Computed values

* Ba6BiAs2Cl3 (space group C2/m): r²SCAN+rVV10 average Bader volume of Ba 30.6 Å^3, average Bader volume of Bi 57.7 Å^3, average Bader volume of As 47.7 Å^3, average Bader volume of Cl 36.8 Å^3
* NaVS2 (space group R3m): r²SCAN calculated minimum direct energy gap 0.29 eV
* Mn4Al11 (space group P-1), (010) surface: r²SCAN surface energy per unit area 1.4 J/m2
* Ti3IrAl2C (space group Fd-3m): r²SCAN ΔH<sub>f</sub> -0.9 eV/atom